crystal  space group  case  theory  remark  result  measured
ordered Mg0.75Hg0.25O  Pmn2_1  -  r2SCAN  signs depend on the cell's orientation  clamped-ion electro-optic coefficient r33 2.13 pm/V; clamped-ion electro-optic coefficient r13 -0.52 pm/V; clamped-ion electro-optic coefficient r23 -0.56 pm/V; clamped-ion electro-optic coefficient r42 -0.52 pm/V; clamped-ion electro-optic coefficient r51 -0.50 pm/V  -
CoRu8  I4/mmm  constrained to the CoNi8 lattice  r2SCAN  -  density of states within about 0.2 eV of the Fermi energy 0.764 states/eV per atom  -
SrPtSn4  Cmcm  -  r2SCAN  -  interband part of Im ε(ω) at a photon energy of 0.5 eV 107; interband part of Im ε(ω) at a photon energy of 0.75 eV 61; interband part of Im ε(ω) at a photon energy of 1 eV 43; interband part of Im ε(ω) at a photon energy of 1.25 eV 32; interband part of Im ε(ω) at a photon energy of 1.5 eV 29; interband part of Im ε(ω) at a photon energy of 2 eV 21  -
MnPd4Au  P-1  -  PBEsol  -  calculated energy band gap 0.00 eV  -
Y4FeB14  P4/mnc  -  r2SCAN  -  Y-site Vzz -6.11 ×10²¹ V/m²; yttrium electric field gradient (EFG) asymmetry parameter 0.34; Fe-site Vzz 1.60 ×10²¹ V/m²; iron electric field gradient (EFG) asymmetry parameter 0.00  -
orthorhombic SmCrO3  -  -  r2SCAN+U and HSE06  -  ν of the strongest IR band 393 1/cm; IIR of the strongest band 706 km/mol; total integrated IR intensity 4605 km/mol; highest polar LO phonon frequency 716 1/cm  -
Sr3CdO4  I-43m  ion: Cu, by: interstitial, directions: 1  r2SCAN (on a learned potential's structures, which DFT didn't relax again where its forces were small, with any size correction from that potential's own relaxations)  -  migration energy Em of Cu_i along the easiest route 2.74 eV  -
Gd3InS6  Pnnm  -  r2SCAN  -  distance to the convex hull 0.0 meV per atom; cohesive energy 5.18 eV/atom; density 5.91 g/cm3  -
CuNb2O6  C2  300 K  r2SCAN  -  intragranular κ_lat along the a axis (grain size 100 nm) 1.6 W/(m·K); b-axis lattice thermal conductivity of a single 100 nm grain 2.1 W/(m·K); intragrain lattice thermal conductivity along c for a grain size of 100 nm 2.4 W/(m·K)  -
MgSc2Zr3N6  C2/m  -  r2SCAN  -  elastic constant C44 163 GPa; elastic constant C55 165 GPa; elastic constant C66 168 GPa; elastic constant C15 1.8 GPa; elastic constant C25 1.7 GPa; elastic constant C35 10.2 GPa  -
YScIr2Ga4  Amm2  -  r2SCAN  -  R(450 nm) 47 %; R(550 nm) 52 %; R(633 nm) 58 %; R(650 nm) 58 %  -
wurtzite AlSb  P6_3mc  -  HSE06  -  high-frequency dielectric constant ε∞ 9.81; refraction index 3.13; linear birefringence 0.071; sub-gap reflectivity R 0.266; electronic contribution to the polarizability 10.4 Å³ per formula unit  AlSb (F-43m): electronic permittivity = 10.24 (300 K); AlSb (zincblende, F-43m): refractive index = 3.4 (at 785 nm)